Simulation summary

* rhombohedral SrLaFe2O6 (strontium lanthanum iron oxide) (R32): r2SCAN+U distance to the convex hull 13 meV per atom, total DOS at the Fermi energy 0.10 per eV per atom, bare electronic specific heat coefficient γ 2.5 mJ/(mol K²), mass per unit volume 6.11 g/cc
* NbRhAu (I4mm): DFT-r2SCAN distance to the convex hull 0.0 meV per atom, cohesive energy per atom 5.45 eV/atom, total DOS at the Fermi energy 0.58 per eV per atom, bare electronic specific heat coefficient γ 4.11 mJ/(mol K²), mass per unit volume 13.26 g/cc, formation energy with SOC -0.376 eV/atom